DFT results

Task: estimate the r2SCAN+rVV10 result for Ba$_3$S$_5$Si in I4/mcm.
Answer: specific heat at constant volume at 298 K 0.340 J g⁻¹ K⁻¹

Task: estimate the r2SCAN meta-GGA result for CsF$_6$Sb in R-3.
Answer: specific heat at constant volume at 298 K 0.451 J g⁻¹ K⁻¹

Q: What does r2SCAN meta-GGA give for N$_3$O$_{11}$RbU in R-3c?
A: The specific heat at constant volume at 298 K is 0.480 J g⁻¹ K⁻¹.

Task: estimate the r2SCAN+U+rVV10 result for Br$_6$CrRh in C2.
Answer: specific heat at constant volume at 298 K 0.298 J g⁻¹ K⁻¹

Q: What does r2SCAN meta-GGA give for AuI$_4$KO$_{12}$ in P1?
A: The specific heat at constant volume at 298 K is 0.374 J g⁻¹ K⁻¹.

Q: What does r2SCAN meta-GGA give for BaSiSr in Pnma?
A: The specific heat at constant volume at 298 K is 0.287 J g⁻¹ K⁻¹.

Task: estimate the r2SCAN+rVV10 result for AsK$_3$Se$_3$ in P2$_1$3.
Answer: specific heat at constant volume at 298 K 0.393 J g⁻¹ K⁻¹

Task: estimate the r2SCAN meta-GGA result for KSi2N3 in Cmc21.
Answer: specific heat at constant volume at 298 K 0.673 J g⁻¹ K⁻¹

Q: What does r2SCAN meta-GGA give for Ac$_3$IO$_4$ in P4/mmm?
A: The specific heat at constant volume at 298 K is 0.202 J g⁻¹ K⁻¹.

Q: What does r2SCAN meta-GGA give for B$_4$Ba$_5$F$_2$O$_{10}$ in C2/c?
A: The specific heat at constant volume at 298 K is 0.402 J g⁻¹ K⁻¹.

Q: What does r2SCAN+rVV10 give for Li2Sn(OH)6·2H2O in P21/c?
A: The specific heat at constant volume at 298 K is 0.946 J g⁻¹ K⁻¹.

Q: What does r2SCAN meta-GGA give for Ru$_3$Sn$_2$Ta$_2$ in R3m?
A: The specific heat at constant volume at 298 K is 0.182 J g⁻¹ K⁻¹.

Q: What does r2SCAN meta-GGA give for Rb2AgBrF8 in Immm?
A: The specific heat at constant volume at 298 K is 0.516 J g⁻¹ K⁻¹.

Q: What does r2SCAN meta-GGA give for Pr3AsS5Cl2 in Cc?
A: The specific heat at constant volume at 298 K is 0.350 J g⁻¹ K⁻¹.

Q: What does r2SCAN meta-GGA give for Y3ScO6 in Ia-3?
A: The specific heat at constant volume at 298 K is 0.487 J g⁻¹ K⁻¹.

Task: estimate the r2SCAN meta-GGA result for Bi$_2$ClO$_4$Pr in P4/mmm.
Answer: specific heat at constant volume at 298 K 0.261 J g⁻¹ K⁻¹